Calculated properties

Ti3NbGa2N2 (P3m1) by r²SCAN => elastic constant C11 315 GPa, elastic constant C12 95.7 GPa, elastic constant C13 120 GPa, elastic constant C33 309 GPa, elastic constant C44 131 GPa, elastic constant C14 -3.1 GPa
interface of InP0.4375As0.5625 with InP0.9375As0.0625 grown on InP(001) by HSE06+SOC => conduction band offset ΔE_c (positive if lower in InP0.4375As0.5625) 0.233 eV, valence band offset ΔE_v (positive if lower in InP0.9375As0.0625) 0.310 eV, calculated bandgap of InP0.4375As0.5625 0.767 eV, calculated bandgap of InP0.9375As0.0625 1.31 eV
Cu3Sn2Si3P6 (I-43m), (110) surface by r²SCAN => surface energy γ 0.8 J/m2
rhombohedral IrNa6O6 (R-3) by r²SCAN => shear modulus 34.5 GPa, elastic modulus 83.8 GPa, Poisson ratio 0.21, ρ 4.27 g cm⁻³, bulk modulus of elasticity 44.4 GPa, A^U 1.6
chalcopyrite TlCuS2 (I-42d) by r²SCAN => shear modulus 23 GPa, elastic modulus 62 GPa
BiCuSnS4 (Imma) by r²SCAN => elastic constant C11 97.8 GPa, elastic constant C12 42.5 GPa, elastic constant C13 51.6 GPa, elastic constant C22 118 GPa, elastic constant C23 56.6 GPa, elastic constant C33 95.7 GPa
trigonal CaF6SrV(10-10) (P-31c), outermost layer Ca (out of CaVF2), subsurface 2 F, VF2 (out of CaVF2) and 2 F, from the bulk band edges by r²SCAN+U => surface electron affinity 0.2 eV
tetragonal AlTaTi2 (P4/mmm) by r²SCAN => Ti spin moment magnitude (with SOC) 0.54 μ_B